Calculated properties

We ran r²SCAN+U on monoclinic NaPtCrO₄ (sodium platinum chromium oxide) (P2₁/m) and found that its magnetic moment is 0.00 μB per formula unit.